Ti4GeN2 in Cmcm by DFT (r2SCAN) => unit cell volume (28 atoms) 344.7 Å³
ordered Na$_{0.5}$Li$_{0.5}$FeAs in P4mm, No. 99 by DFT-PBEsol => unit cell volume (6 atoms) 96.40 Å³
Ca$_{2}$AuZnN in P2$_{1}$/m, No. 11 by DFT (r2SCAN) => conventional cell volume (10 atoms) 192.3 Å³
GdIn$_{2}$O$_{4}$ in R$\bar{3}$m, No. 166 by DFT (r2SCAN) => conventional cell volume (hexagonal axes, Z = 3) 320.9 Å³
Sn7Si in R3m by GFN1-xTB (tight binding) => volume of the conventional unit cell (hexagonal axes) 780.9 Å³, number of atoms in the cell 24
Rb$_{2}$SiTe$_{2}$S in P$\bar{1}$, No. 2 by r²SCAN+rVV10 => unit cell volume (Z = 2) 445.8 Å³, volume per atom 37.15 Å³
Ti$_{5}$Ge in Cmmm, No. 65 by LDA+SOC => cell volume (12 atoms) 184.3 Å³
Ga$_{3}$NO$_{3}$ in R$\bar{3}$m, No. 166 by GFN1-xTB (tight binding) => unit-cell volume (hexagonal axes) 475.3 Å³, number of atoms in the cell 42
La$_{3}$PdCu$_{3}$ in Cmcm, No. 63 by DFT (r2SCAN) => volume of the conventional unit cell 623.0 Å³, number of formula units Z 4
CuSiP$_{2}$ in I$\bar{4}$2d, No. 122 by vdW-DF2 => volume of the unit cell (Z = 4) 310.8 Å³
CaLaFeMoO6 in Pc by r²SCANh => unit-cell volume 240.4 Å³, number of atoms in the cell 20
ScZr5Ir6 in C2/m by DFT (r2SCAN) => unit-cell volume (24 atoms) 422.2 Å³, volume per atom 17.59 Å³